First-principles data

ZnO(10-10) deposited on SiC(111)B [F-43m]
functional: r²SCAN+rVV10
work of separation: 3.58 J m⁻²
shortest nearest-neighbor distance across the interface: 1.66 Å
interface dipole: -0.92 eV

NbMoCu6 in #123
functional: r²SCAN
crystallographic density Dx: 9.218 g/cc
mean distance to the closest neighbouring atom: 2.544 Å
a-axis lattice constant: 4.153 Å
lattice parameter c: 5.955 Å
mean distance between the copper site and the 12 closest atoms: 2.680 Å

WTe2/ZrS2 van der Waals heterostructure
functional: r²SCAN+rVV10 with HSE06 band edges
remark: unreliable, as it has next to no gap; this method failed a lab check: barrier for holes
Ev(ZrS2) - Ev(WTe2): -2.053 eV

Pb2PdCl6 in #14, at T = 300 K
functional: r²SCAN+rVV10
third-order anharmonic force in classically sampled thermal configurations as a percent of the harmonic force: 22
percentage contribution of four-phonon processes to the scattering of heat-carrying phonons: 15
coherence contribution to lattice thermal conductivity in percent: 30

β-Ga2O3, As incorporated on the O sublattice, 4i, frac. coords. 0.5 0 0.76, growth conditions minimizing the defect's E_form
functional: r²SCAN with HSE06 band edges
remark: further charges may be stable
defect formation energy at the valence band maximum (q = +2): -0.31 eV
defect formation energy at the valence band maximum (q = 0): 4.22 eV
defect formation energy at the valence band maximum (q = -1): 8.25 eV

Bi2Se2IBr in Pm, +1.6% uniaxial strain along [001]
functional: rVV10
E(ε) − E(0): 0.807 meV per atom
applied uniaxial stress (σ > 0 for tension): 0.471 GPa

Sr2LuIrO6 in P21/c, 193Ir Mössbauer spectrum
functional: r²SCAN
Ir isomer shift relative to Ir metal: -0.10 mm/s

La2AsP in #166
functional: r²SCAN+rVV10
stiffness coefficient c11: 133 GPa
stiffness coefficient c12: 39.3 GPa
stiffness coefficient c13: 52.0 GPa
stiffness coefficient c33: 121 GPa
stiffness coefficient c44: 59.7 GPa
stiffness coefficient c14: 17.8 GPa